Simulation summary

At the HSE06+D3 level, tetragonal Cd2SeS (I-42d) shows an E_f of -0.7 eV atom⁻¹.

According to r2SCAN, orthorhombic BaCa5HfO8 (Immm) has an E_f of -3.2 eV atom⁻¹.

According to mBEEF, trigonal CaMgRh2Si2 (P-3m1) (remark: doubtful: it includes the strain energy of another functional's geometry) has an E_f of -0.8 eV atom⁻¹.

Experimentally, KBH4 (Fm-3m) has a formation enthalpy of -227.4 kJ/mol (298 K). At the r2SCAN level, β-KBH4 shows an E_f of -0.5 eV atom⁻¹.